r2SCAN gives LiCoP in P4/nmm, tetragonal (remark: the magnetic order is undecided) a net moment of 0.44 μB/formula unit. vdW-DF2 gives LiRuSi2O6 in R3, rhombohedral (remark: another spin order may be lower) a magnetic moment of 1.0 μB/formula unit. PBEsol predicts that Pt3Al5Si in Imm2, orthorhombic has a net magnetic moment of 0.00 μB/formula unit. r2SCAN gives Zr3NbC2N2 in R-3m, rhombohedral a magnetic moment of 0.00 μB/formula unit. r2SCAN+rVV10 gives MnPd2O6 in P-31m, trigonal a magnetic moment of 3.00 μB per formula unit. r2SCAN+rVV10 gives Si2(CN2)N2 in Aea2, orthorhombic a total magnetic moment of 0.00 μB/formula unit. HSE06 gives Th3GeSi4 in Amm2, orthorhombic a magnetic moment of 0.00 μB/formula unit. r2SCAN+U predicts that manganosite (MnO) has a magnetic moment of 0.00 μB per formula unit. MS2 predicts that Au2Co2TeO6 in C2/m, monoclinic (remark: another spin order may be lower) has a net magnetic moment per f.u. of 6.00 μB. PBE gives Sc4Rh3Pd6Ni3 in P-6m2, hexagonal a total magnetic moment of 0.00 μB/formula unit. r2SCAN+rVV10 predicts that B19 VPt has a total magnetic moment per formula unit of 0.00 μB. r2SCAN+rVV10 predicts that Ba7Hf4O13(O2)2 in C2/c, monoclinic has a total magnetic moment of 0.00 μB per formula unit. r2SCAN+SOC predicts that NpS in Fm-3m, cubic (remark: another spin order may be lower) has a magnetic moment per formula unit of 3.49 μB. r2SCAN+rVV10 predicts that Rb3Mo2I9 in R3m has a total spin moment of 6.00 μB/formula unit. r2SCAN gives MnP-type PtGe a magnetic moment per formula unit of 0.00 μB. r2SCAN predicts that TiZr2S6 in Immm has a total spin moment per formula unit of 0.15 μB. PBE gives HfNbTi2O8 in Pm, monoclinic (remark: another spin order may be lower) a total spin moment of 0.71 μB per formula unit. r2SCAN+rVV10 gives AgBiI4 in Imma, orthorhombic a total spin moment per formula unit of 0.00 μB. HISS gives ErAuAg in I4mm (remark: another spin order may be lower) a net moment of 3.03 μB/formula unit. r2SCAN+rVV10 gives CoAu2AgIn2 in R3m, rhombohedral (remark: another spin order may be lower) a total spin moment per formula unit of 2.18 μB. RPBE predicts that BiFeO3 in R3m, rhombohedral (remark: other calculations of this phase find no net moment) has a total spin moment per formula unit of 3.28 μB. r2SCAN predicts that BaAgBi in P6_3/mmc, hexagonal has a magnetic moment of 0.00 μB/formula unit. r2SCAN predicts that SmPtGa3 in I-4m2, tetragonal (remark: other calculations of this phase find no net moment) has a net magnetic moment of 5.82 μB/formula unit. r2SCAN+rVV10 predicts that Cu4Al4Si7Se18 in C2 has a total magnetic moment per formula unit of 0.00 μB. r2SCAN predicts that double perovskite Sr2InReO6 has a net magnetic moment per f.u. of 2.0 μB. r2SCAN predicts that LiCo3Ni4Si14 in R3, rhombohedral has a total spin moment of 0.00 μB/formula unit. r2SCAN+U predicts that β-FeSO4 has a total magnetic moment of 0.00 μB per formula unit. rVV10 predicts that MnPbSeTe in P4mm, tetragonal (remark: not the ground state) has a total spin moment of 4.98 μB/formula unit. r2SCAN+rVV10 gives Cs3Sc3NpS8 in R-3m, rhombohedral a total magnetic moment of 0.00 μB per formula unit. r2SCAN predicts that Ni5Cu in P4/mmm has a total spin moment per formula unit of 3.39 μB. r2SCAN+U predicts that FeMo2O7 in P6_3/m, hexagonal has a magnetic moment of 0.00 μB/formula unit. PBEsol predicts that Nb5Si3B in P6_3/mcm, hexagonal has a magnetic moment of 0.00 μB/formula unit.